formula & space group & functional & computed G0W0 band gap without excitonic effects [eV] \\
\hline
NaB2CN & Pbcm & G₀W₀@r2SCAN, before the exciton & 2.01 \\
Rb2(OH)Cl & P21/m & G₀W₀@r2SCAN, before the exciton & 6.91 \\
orthorhombic Na2O2 (disodium peroxide) & Immm, orthorhombic & G₀W₀@r2SCAN, before the exciton & 5.93 \\
LaY4N5 & R-3m & G₀W₀@r2SCAN, before the exciton & 0.82 \\
orthorhombic B1 S3 Y1 & Pna21, orthorhombic & G₀W₀@r2SCAN, before the exciton & 3.72 \\
tetragonal potassium sodium chloride (KNa4Cl5) & I4/m, tetragonal & G₀W₀@r2SCAN, before the exciton & 8.60 \\
trigonal Cl2 Mg2 Na1 P1 & P-3m1, trigonal & G₀W₀@r2SCAN, before the exciton & 4.12 \\
orthorhombic B1 K1 Li2 O3 & Pnma, orthorhombic & G₀W₀@r2SCAN, before the exciton & 7.68 \\
triclinic Al1 Ba1 N7 O2 Si5 & P1, triclinic & G₀W₀@r2SCAN, before the exciton & 6.06 \\